Simulation summary

formula  space group  functional  mass per unit volume [g cm⁻³]  decomposition energy ΔEd (compound minus competing phases) [meV atom⁻¹]  cohesion energy [eV/atom]
Br3 Hf2 I3  P-62m  r²SCAN  5.28  3  3.83